| Compound | Space group | Case | Theory | Remark | net magnetization [μ_B/atom] |
|---|---|---|---|---|---|
| CaNi$_2$ | P6/mmm, #191 | - | r2SCAN | - | 0.00 |
| NaCrVF6 | P-31c | - | r2SCAN+U | - | 0.67 |
| K₃CeF₈ | Pm3̄m | - | r2SCAN | - | 0.08 |
| ScCoIrIn | F$\bar{4}$3m, #216 | - | r2SCAN | - | 0.00 |
| C$_7$H$_{14}$CuN$_4$S$_2$ | P2$_1$, #4 | - | r2SCAN+rVV10 | - | 0.04 |
| Ba3CoRu2O9 | Cmcm | - | r2SCAN+U | - | 0.00 |
| HfGeSi | Cmcm, #63 | - | r2SCAN | - | 0.00 |
| Hf$_2$VW | Fm$\bar{3}$m, #225 | - | r2SCAN | doubtful | 0.64 |
| Li$_2$FeP$_4$O$_{12}$ | Pmna, #53 | - | HSE06 | the magnetic order is undecided | 0.00 |
| Ca$_2$Ag$_3$RuO$_6$ | C2/m, #12 | - | r2SCAN | - | 0.00 |
| half-Heusler yttrium platinum antimonide | - | - | r2SCANh | - | 0.00 |
| Sn$_2$MnSe$_3$S$_3$ | Cm, #8 | +0.5% biaxial strain in the (001) plane | rVV10 | - | 0.33 |
| CsMnZr$_6$I$_{14}$ | Cmce, #64 | - | r2SCAN+rVV10 | - | 0.00 |
| PtCu7 | Fm-3m | - | r2SCAN | - | 0.00 |
| Rb$_2$AuO$_2$ | I4/mmm, #139 | - | r2SCAN+rVV10 | - | 0.00 |
| ZrV$_2$Fe$_9$ | R$\bar{3}$m, #166 | - | r2SCAN | - | 1.33 |
| Ni$_2$Pd | I4$_1$/amd, #141 | - | r2SCAN | - | 0.67 |
| CrF3 | R-3c | - | r2SCAN+U | - | 0.00 |
| bismuth sulfide (Bi$_2$S$_3$) | P2$_1$/c, #14 | - | r2SCAN+rVV10 | - | 0.00 |
| Lu$_2$RuO$_5$ | P2$_1$2$_1$2$_1$, #19 | - | r2SCAN | the magnetic order is undecided | 0.25 |
| Mg3ZnO4 | Pm-3m | - | r2SCAN | - | 0.00 |
| TaSbO$_5$ | C2/c, #15 | - | r2SCAN+rVV10 | - | 0.00 |
| SrCrTcO6 | P312 | - | r2SCAN | - | 0.33 |
| Ti2V2Ni | I4/mmm | - | r2SCAN | - | 0.00 |